First-principles data

GdInO3 (P63cm) by Boltzmann equation in r2SCAN (remark: without scattering by spins) -> κL anisotropy (max/min) at 300 K from the r²SCAN phonon BTE 1.14, lowest directional κL at 300 K (r2SCAN, phonon BTE) 11.65 W/m-K, BTE-calculated mean phonon thermal conductivity κph at 300 K using the r²SCAN functional 12.18 W/m-K, average lattice thermal conductivity at 300 K for a grain size of 20 nm (r2SCAN) 3.08 W/m-K
Mn2 P2 Sr1 (I4/mmm) by Boltzmann equation in r2SCAN (remark: without scattering by spins) -> κL anisotropy (max/min) at 300 K from the r²SCAN phonon BTE 2.26, lowest directional κL at 300 K (r2SCAN, phonon BTE) 2.89 W/m-K, average κL (r2SCAN, 300 K) 5.31 W/m-K